Computed values

Within HSE06, ordered Ba0.5Sr0.5TaNO2 (space group Cm) (remark: doubtful) is found to have a cell volume per atom of 13 Å3/atom.
Within r2SCAN, ZrNb2Tc3 (space group P4/mmm) is found to have an ε_2^inter(3 eV) of 30 and an ε_2^inter(5 eV) of 18.
Within HSE06, LiMn(SO4)(OH) (lithium manganese hydroxysulfate) (space group P2_1/c) is found to have a calculated smallest direct band-gap energy E_g,dir of 5.41 eV.
LiPaSe2 (space group R-3m) was studied in r2SCAN, where its Pa spin moment magnitude (with SOC) equals 1.16 μ_B.
Within r²SCAN+D3(BJ)-ATM+SOC, the (11-20) surface of BaYPt2P2 (space group P-3m1) (10.3 Å film) is found to have a calculated energy gap of 0.0 eV.
D1a Ni4W (+2.4% strain along [110], no Poisson relaxation) was studied in PBEsol (remark: without LO-TO splitting), where its highest-frequency Γ mode without LO–TO splitting equals 263 1/cm.
Within r²SCAN+U, FeCa2O3Cl(100) surface (space group P4/nmm) (terminated by FeCa2O3Cl over FeCa2O3Cl) is found to have an E_CBM − E_SS (lowest unoccupied surface state) of 0.17 eV and a mean of the two principal surface stresses (tension positive) of 1.7 N/m.
ordered Mg0.5Zn0.5Te (space group Pna2_1) (calculated at 300 K) was studied in r²SCAN+rVV10, where its upper cut-off frequency enclosing 50% of the integrated spectral thermal conductivity κ(ω) for 100 nm grains equals 42 1/cm and its upper cut-off frequency enclosing 90% of the integrated spectral thermal conductivity κ(ω) for 100 nm grains equals 88 1/cm.
Within r²SCAN+rVV10 with HSE06 band edges, Cmcm Ta3N5(110) on Cm ScAl3N4(010) [wurtzite (11-20)] is found to have a band offset VBM(Ta3N5) − VBM(ScAl3N4) of 1.07 eV and a band offset CBM(Ta3N5) − CBM(ScAl3N4) of -1.74 eV.
Within r²SCAN with HSE06 band edges, H_{i} in PtLa2BaO5 (space group P4/mbm) (in the growth environment that most promotes this defect) is found to have an energy of defect formation with the Fermi level at the gap centre of 1.44 eV.
Pm-3m SrZrO3(110) on Fddd Ag2SO4(011) was studied in r²SCAN+rVV10 with HSE06 band edges, where its band offset VBM(SrZrO3) − VBM(Ag2SO4) equals 0.39 eV and its band offset CBM(SrZrO3) − CBM(Ag2SO4) equals 2.08 eV.
Within r2SCAN, TaCoAs (space group P-62m) is found to have a minimum Co–As interatomic distance of 2.33 angstrom and a minimum Ta–As interatomic distance of 2.54 angstrom.
Within LDA, BiInK2I6 (space group R3) is found to have a hole eff. mass (directional harmonic avg.) of 0.146 m_e.
Within r2SCAN, Ga5Au7 (space group P-1) is found to have an electronic density of states N(E_F) with SO coupling of 0.28 per eV per atom.
ZnGaSb2 (space group I-42d) was studied in r²SCAN+rVV10, where its minimum Zn–Sb interatomic distance equals 2.61 angstrom and its minimum Ga–Sb interatomic distance equals 2.64 angstrom.
C21H14BrNO (space group P-1) was studied in r²SCAN+rVV10, where its hole effective mass along [100] equals 10 m_e.